DFT results

## B substituting for Ge or Si at the Si/Si0.75Ge0.25(001) interface, 1.66×10¹⁴ cm⁻²
HSE06 results
remark: the alloy is an ordered stand-in
energy at the Si site in bulk Si0.75Ge0.25 relative to the main interface site: 0.01 eV
relative energy (substituting for Si in atomic layer 3 of Si0.75Ge0.25, vs. main interface site): 0.00 eV
E(Si site, 2nd Si0.75Ge0.25 atomic layer) − E(main interface site): 0.01 eV
ΔE vs. main interface site (Si site, Si interior): 0.11 eV

## Se in place of Ge at the interface of NiGe(001) on Ge(001), 1.03×10¹⁴ per cm²
HSE06 results
remark: a nearly equal site gives another shift; the contact is strongly strained; an idealized interface; the same calculation in r2SCAN failed its lab check
ΔE vs. main interface site (Ge site, Ge interior): 2.20 eV
energy at the substitutional site in the third Ge atomic layer relative to the main interface site: 0.62 eV
ΔE vs. main interface site (Ge site, atomic layer 1 of Ge): 0.00 eV
relative energy (substituting for Ge in atomic layer 3 of NiGe, vs. main interface site): 0.25 eV
energy at the Ge site in bulk NiGe relative to the main interface site: 1.19 eV

## Se_Si at the C54-TiSi2(311)/Si(111) interface, 1.3×10¹⁴ cm⁻²
r2SCAN results
remark: the contact is strongly strained; an idealized interface; this method failed its lab check
ΔE vs. main interface site (Si site, Si interior): 2.00 eV
energy at the substitutional site in the third Si atomic layer relative to the main interface site: 1.05 eV
substitutional impurity energy in the second atomic plane of silicon, referenced to the principal interface site: 0.18 eV
ΔE vs. main interface site (Si site, atomic layer 1 of Si): 0.65 eV
E(X_Si, C54-TiSi2 layer 1) − E(X, main interface site): 0.00 eV
−E_seg for a dopant on the Si site in bulk C54-TiSi2, with E_seg = E(main interface site) − E(bulk): 0.58 eV

## Si(001)/PtSi(001) heterointerface with Ga atoms occupying Si sites, 0.84×10¹⁴ cm⁻²
r2SCAN results
remark: an idealized interface; this method failed its lab check
energy at the Si site in bulk PtSi relative to the main interface site: -0.04 eV

## Ga_Si at the SiO2/4H-SiC(0001) interface, 1.74×10¹⁴ cm⁻²
HSE06 results
remark: energies inside the insulator are largely the cost of charging the slab; an idealized interface; this method failed its lab check
substitutional site energy on the Si site in the interior of 4H-SiC, relative to the main interface site: 0.25 eV
energy relative to the main interface site for a dopant substituting for Si in the 3rd atomic layer of 4H-SiC: 0.00 eV

## Cl as an interstitial at the interface of In0.5Al0.5P on In0.5Ga0.5P(001), 1.55×10¹⁴ per cm²
r2SCAN results
energy of an interstitial in bulk In0.5Ga0.5P relative to the main interface site: 0.16 eV
E(interstitial at interface) − E(main interface site): 0.00 eV
energy of an interstitial in bulk In0.5Al0.5P relative to the main interface site: 0.05 eV

## arsenic impurity on the Si site at an abrupt Si(001)/SiO2 interface, 1.69×10¹⁴ cm⁻²
r2SCAN results
remark: energies inside the oxide are probably several eV too high; an idealized interface; this method failed its lab check
ΔE vs. main interface site (Si site, Si interior): 0.04 eV
energy at the substitutional site in the sixth Si atomic layer relative to the main interface site: 0.10 eV
energy at the substitutional site in the third Si atomic layer relative to the main interface site: 0.22 eV
substitutional impurity energy in the second atomic plane of silicon, referenced to the principal interface site: 0.00 eV
ΔE vs. main interface site (Si site, atomic layer 1 of Si): 3.21 eV
energy at the Si site in bulk SiO2 relative to the main interface site: 6.21 eV

## arsenic impurity replacing silicon at the interface between β-phase Si3N4 and Si(111), 1.95×10¹⁴ cm⁻²
r2SCAN results
remark: another sort of site lies lower; an idealized interface; this method failed its lab check
ΔE vs. main interface site (Si site, Si interior): 0.29 eV
energy at the substitutional site in the sixth Si atomic layer relative to the main interface site: 0.31 eV
energy at the substitutional site in the third Si atomic layer relative to the main interface site: 0.00 eV
substitutional impurity energy in the second atomic plane of silicon, referenced to the principal interface site: 0.27 eV
ΔE vs. main interface site (Si site, atomic layer 1 of Si): 0.50 eV
relative defect energy of X_N in the interface, referred to the main interface site: 0.00 eV

## Sb_Si at the TiSi(010)/Si(110) interface, 1.59×10¹⁴ cm⁻²
HSE06 results
remark: the contact is strongly strained; an idealized interface; the same calculation in r2SCAN failed its lab check
ΔE vs. main interface site (Si site, Si interior): 1.60 eV
energy at the substitutional site in the third Si atomic layer relative to the main interface site: 1.22 eV
ΔE vs. main interface site (Si site, atomic layer 1 of Si): 0.00 eV
energy at the Si site in bulk TiSi relative to the main interface site: 2.49 eV

## Se_Si at the Sc3Si5(11-20)/Si(001) interface, 1.12×10¹⁴ cm⁻²
r2SCAN results
remark: an idealized interface; this method failed its lab check
ΔE vs. main interface site (Si site, Si interior): 2.90 eV
energy at the substitutional site in the seventh Si atomic layer relative to the main interface site: 2.90 eV
energy at the substitutional site in the third Si atomic layer relative to the main interface site: 2.60 eV
ΔE vs. main interface site (Si site, atomic layer 1 of Si): 1.61 eV
energy difference ΔE for Si-site substitution in the first Sc3Si5 atomic layer, measured from the main interface site: 0.52 eV
relative defect energy of X_Si in the interface, referred to the main interface site: 0.23 eV

## Se_Si at the PtSi(110)/Si(111) interface, 1.3×10¹⁴ cm⁻²
HSE06 results
remark: an idealized interface; the same calculation in r2SCAN failed its lab check
ΔE vs. main interface site (Si site, Si interior): 2.02 eV
energy at the substitutional site in the third Si atomic layer relative to the main interface site: 1.28 eV
energy difference ΔE for Si-site substitution in the first PtSi atomic layer, measured from the main interface site: 0.00 eV
energy at the Si site in bulk PtSi relative to the main interface site: 2.52 eV

## Si(001)/Pt2Si(001) heterointerface with Al atoms occupying Si sites, 1.69×10¹⁴ cm⁻²
HSE06 results
remark: the contact is strongly strained; an idealized interface; the same calculation in r2SCAN failed its lab check
ΔE vs. main interface site (Si site, Si interior): 1.48 eV
energy at the substitutional site in the third Si atomic layer relative to the main interface site: 0.94 eV
energy difference ΔE for Si-site substitution in the first Pt2Si atomic layer, measured from the main interface site: 0.00 eV
energy at the Si site in bulk Pt2Si relative to the main interface site: -0.01 eV

## Si0.75Ge0.25/Si(110) heterojunction with Sn on an interfacial Ge or Si site, 1.19×10¹⁴ cm⁻²
HSE06 results
remark: the alloy is an ordered stand-in
ΔE vs. main interface site (Si site, Si interior): 0.02 eV
substitutional impurity energy in the second atomic plane of silicon, referenced to the principal interface site: 0.01 eV
ΔE vs. main interface site (Si site, atomic layer 1 of Si): 0.00 eV
energy at the Si site in bulk Si0.75Ge0.25 relative to the main interface site: 0.02 eV

## La in place of Si at the interface of SiO2 on Si(111), abrupt model, 1.95×10¹⁴ per cm²
r2SCAN results
remark: energies inside the insulator are largely the cost of charging the slab; a lone dopant may differ; an idealized interface; this method failed its lab check
ΔE vs. main interface site (Si site, Si interior): 1.74 eV
energy at the substitutional site in the sixth Si atomic layer relative to the main interface site: 1.65 eV
energy at the substitutional site in the third Si atomic layer relative to the main interface site: 1.50 eV
ΔE vs. main interface site (Si site, atomic layer 1 of Si): 0.79 eV
relative defect energy of X_Si in the interface, referred to the main interface site: 0.00 eV
energy at the Si site in bulk SiO2 relative to the main interface site: 2.87 eV